Calculated properties

Within DFT-r2SCAN, rhombohedral SrPdGaAl (space group R3m) is found to have a volume of the unit cell (hexagonal axes) of 276.2 Å³ and a number of formula units Z of 3.

Ca2TiO4 (space group P4122) was studied in PET-OMAD-S (machine-learned potential), where its volume of the unit cell (28 atoms) equals 371.8 Å³.

Within DFT-r2SCAN, rhombohedral Mg5Ag (space group R-3m) is found to have a volume of the unit cell (hexagonal axes, Z = 6) of 768.6 Å³.

Within SevenNet-0+D3(BJ) (machine-learned potential), In3Se2S (space group Cm) is found to have a volume of the unit cell (Z = 4) of 683.8 Å³.

cubic K2CuTlF6 (space group Fm-3m) was studied in MACE-MPA-0 (machine-learned potential), where its volume of the unit cell (Z = 4) equals 678.8 Å³.

half-Heusler ZrNiSn (space group F-43m) was studied in DFT-PBE, where its volume of the unit cell equals 232.7 Å³ and its number of formula units Z equals 4.

monoclinic TiTaNb2W4 (space group C2/m) was studied in DFT-PBEsol, where its volume of the unit cell equals 259.5 Å³ and its number of atoms in the cell equals 16.

Within SevenNet-0 (machine-learned potential), Fe2PtMn9 (space group P4/mmm) is found to have a volume of the unit cell (Z = 1) of 135.4 Å³.

Within optB86b-vdW, monoclinic Zr2TaTe6 (space group C2/m) is found to have a volume of the unit cell of 515.2 Å³ and a number of formula units Z of 2.

tetragonal aluminum thiophosphate (AlPS4) (space group I-4) was studied in DFT-r2SCAN, where its volume of the unit cell equals 272.3 Å³, its number of formula units Z equals 2 and its volume per atom equals 22.69 Å³.

Within PBEsol+D3(BJ)-ATM, hexagonal In2GaAlS6 (space group P-6m2) is found to have a volume of the unit cell of 201.9 Å³, a number of formula units Z of 1 and a volume per atom of 20.19 Å³.

monoclinic TaWB2 (space group C2/m) was studied in DFT-PBEsol, where its volume of the unit cell (16 atoms) equals 170.4 Å³.